{"formula": "KPuS3Sn", "sg": "#11", "xc": "hybrid DFT (HSE06)", "theoretical electronic band gap [eV]": 1.8}
{"formula": "Co3TiW", "sg": "#9", "xc": "DFT (r2SCAN)", "average DOS within approximately ±0.2 eV of the Fermi level [states/eV per atom]": 0.876}
{"formula": "Ag2P2Th", "sg": "#164", "case": "evaluated at temperature T = 600 K", "xc": "DFT (r2SCAN)", "third-order anharmonic force in classically sampled thermal configurations as a percent of the harmonic force": 28, "percent of heat-carrying phonon scattering due to four-phonon processes": 37, "percentage of lattice thermal conductivity from wave-like tunnelling": 11}
{"formula": "CuN2P", "sg": "#122", "xc": "DFT (r2SCAN)", "formation energy [eV/atom]": -0.3}
{"formula": "As2SnTe4", "sg": "#166", "xc": "r2SCAN+rVV10", "shortest As–Te distance [angstrom]": 2.84, "shortest Sn–Te distance [angstrom]": 3.10}
{"formula": "(HPOI3)(AsF6)", "sg": "Pnma", "xc": "r2SCAN+rVV10", "total magnetic moment per atom [μB/atom]": 0.0}
{"formula": "GdRbSTe", "sg": "#160", "xc": "r2SCAN+rVV10", "magnitude of the S quadrupole coupling constant [MHz]": 1.16, "max. NQR freq. (S) [MHz]": 0.578}
{"formula": "Ga4SbP3", "sg": "P-43m", "xc": "PET-MAD-S 1.6 (machine-learned potential)", "atomic volume [A^3/atom]": 22}
{"formula": "C(0001) [P6_3/mmc]/Si3N4(10-10) [P6_3/m] interface", "xc": "r2SCAN+rVV10", "remark": "this method failed a lab check: work of separation", "interfacial work of separation [J/m2]": 0.439}
{"formula": "Ga2Si2O7", "sg": "P21/c", "case": "N on O's site, site 4e at 0.1 0.21 0.31", "xc": "r2SCAN with HSE06 band edges", "remark": "further charges may be stable", "emission linewidth at 300 K for electron capture by the 0 charge state [eV]": 0.76}
{"formula": "Hg4STe3Ti2", "sg": "#164", "xc": "DFT (r2SCAN)", "theoretical density [g/cc]": 8.05, "cohesive energy (E_coh) [eV/atom]": 2.66, "DOS at the Fermi level [per eV per atom]": 0.30}
{"formula": "Cu4Ge2La3", "sg": "#12", "xc": "DFT (r2SCAN)", "absorption cross section per particle volume (C_abs/V) for a small sphere immersed in water, 400 to 700 nm [μm²/μm³]": 19, "absorption cross section per particle volume (C_abs/V) for a small sphere immersed in water, 700 to 1350 nm [μm²/μm³]": 5.4}
{"formula": "HgO6Ti2Zn", "sg": "#146", "case": "uniaxial strain ∥ [0001]: +1.2%", "xc": "DFT (r2SCAN)", "mean strain normal to the load axis [%]": -0.246}
{"formula": "CmTe2O5Br", "sg": "#139", "xc": "r2SCAN+rVV10", "convex hull distance ΔE_hull [meV/atom]": 0.0, "cohesive energy (E_coh) [eV/atom]": 4.59, "theoretical density [g/cc]": 8.17, "total magnetic moment [μB per formula unit]": 0.00, "formation energy E_f calculated with spin–orbit coupling (SOC) [eV/atom]": -1.803}
{"formula": "N16Nb15Ru", "sg": "#8", "case": "spin polarization neglected", "xc": "DFT (r2SCAN)", "formation energy [eV/atom]": -1.2}
{"formula": "Br3CuFr", "sg": "#139", "xc": "r2SCAN+rVV10 shifted to the HSE06 gap", "zero-frequency electronic refractive index": 4.58, "optical dielectric constant": 21.0, "RI at 589 nm": 1.16, "optical birefringence (λ → ∞)": 3.200, "birefringence value (Δn) at λ = 589 nm": 1.079, "optical absorption edge at 1 μm⁻¹ (direct transitions only) [eV]": 0.49}
{"formula": "CsLuTe2", "sg": "P63/mmc", "xc": "hybrid DFT (HSE06)", "theoretical minimum direct band gap [eV]": 2.68, "theoretical band gap with SOC [eV]": 1.64, "theoretical SOC-corrected minimum direct gap [eV]": 2.34}
{"formula": "CaGaBi2", "sg": "P4/mmm", "xc": "r2SCAN+rVV10", "electronic density of states at the Fermi level N(EF) [per eV per atom]": 0.36}
{"formula": "film of Pb on amorphous HfO2", "xc": "r2SCAN with HSE06 band edges", "remark": "a learned potential made the glass; doubtful", "p-type Schottky barrier height [eV]": 3.752}
{"formula": "Ti2GeSi", "sg": "P21/m", "case": "Ge 3d core level, reference: germanium, in space group 227", "xc": "DFT (r2SCAN)", "binding energy relative to the Fermi level [eV]": 28.78, "core-level shift [eV]": -0.58, "initial-state contribution to the binding energy shift [eV]": -0.34, "core-hole screening contribution to the binding energy shift [eV]": -0.24}
{"formula": "Cd2OS", "sg": "#62", "xc": "DFT (r2SCAN)", "atomic volume [A^3/atom]": 19}
{"formula": "CaGe3Ir", "sg": "#107", "xc": "DFT-PBEsol", "average DOS within approximately ±0.2 eV of the Fermi level [states/eV per atom]": 0.341, "VRH shear modulus G [GPa]": 36.38, "E_Hill [GPa]": 97.22, "C11 [GPa]": 151.7, "C12 [GPa]": 57.30, "C13 [GPa]": 78.66}
{"formula": "GeInO3", "sg": "#162", "case": "V_In", "xc": "hybrid DFT (HSE06)", "remark": "further charges may be stable", "(−/3−) thermodynamic transition level above the valence band edge [eV]": 1.59, "(−/3−) thermodynamic transition level below the conduction band edge [eV]": 1.15}
{"formula": "FO4Rb3", "sg": "#139", "xc": "DFT-PBEsol", "frequency of the lowest Γ-point optical mode (negative values denote imaginary frequencies) [cm-1]": 32.95}
{"formula": "Cu7S4Tl", "sg": "#85", "xc": "DFT (r2SCAN)", "mean Tl Bader volume [Å3]": 27.4, "mean Cu Bader volume [Å3]": 12.7, "mean S Bader volume [Å3]": 20.3}
{"formula": "AmSbSc", "sg": "#129", "xc": "r2SCAN+rVV10", "ρ × λ (worst axis) [×10⁻¹⁶ Ω m²]": 49.4, "degree of transport spin polarisation [%]": 71}
{"formula": "ScTa0.75Nb0.25O4", "sg": "#13", "case": "substitutionally disordered alloy", "xc": "hybrid DFT (HSE06)", "theoretical band gap with SOC [eV]": 5.41, "theoretical bandgap bowing coefficient b [eV]": 1.36}
{"formula": "LaNpSn6", "sg": "#123", "xc": "DFT (r2SCAN)", "EFG Vzz (La) [×10²¹ V/m²]": 1.23, "asymmetry parameter η of the La EFG tensor": 0.39, "magnitude of the La quadrupole coupling constant [MHz]": 6.13, "max. NQR freq. (La) [MHz]": 1.29}
{"formula": "Cl3Nd5O10Te2", "sg": "#12", "xc": "DFT (r2SCAN)", "average electron effective mass [m_0]": 1.20}
{"formula": "Ni3WZn2", "sg": "#123", "xc": "HSE12s", "theoretical electronic band gap [eV]": 0.0}
{"formula": "FePSe", "sg": "#14", "case": "uniaxial strain ∥ [001]: -0.75%", "xc": "GAM", "theoretical electronic band gap [eV]": 0.3}
{"formula": "Bi3GdO16V4", "sg": "#21", "xc": "DFT (r2SCAN)", "mean Gd Bader volume [Å3]": 14.1, "mean Bi Bader volume [Å3]": 16.1, "mean V Bader volume [Å3]": 7.5, "mean O Bader volume [Å3]": 15.5}